Calculated properties

| crystal | symmetry | functional | remark | result |
|---|---|---|---|---|
| C3CsN3Re | Fm-3m, No. 225 | r²SCAN | - | energy above the convex hull 0.0 meV/atom; crystal binding energy relative to isolated atoms 5.89 eV atom⁻¹; DOS(E_F) 0.19 per eV per atom; γ_band 3.68 mJ/(mol K²); D_calc 4.62 g cm⁻³; E_form (SOC) -0.207 eV atom⁻¹ |
| Hf0.63La0.37O1.815 glass | - | r2SCAN+rVV10 | a learned potential made the glass | lattice vibrational entropy at 300 K 2.73 k_B per atom; zero-point energy per atom 60.7 meV/atom |